Calculated properties

Within r²SCAN, La4PdIn (F-43m) is found to have a net magnetic moment μ of 0.18 μB/atom.